Li2O (space group Fm-3m), V on Li's site, in the growth that favours it most
functional: r2SCAN with HSE06 band edges
formation energy with Fermi level at valence band top (charge -2): 17.21 eV

Sr2AlTaO6 (space group No. 123)
functional: HSE06
calculated smallest direct gap: 3.024 eV

SrCrO4 (space group P21/c)
functional: r2SCAN
mean Bader basin volume (Sr): 16.5 Å³
mean Bader basin volume (Cr): 7.1 Å³
mean Bader basin volume (O): 15.6 Å³

2D heterostructure MoSe2/PtSe2
functional: r2SCAN+rVV10 with HSE06 band edges
electron barrier from the lower sheet into the upper: 0.248 eV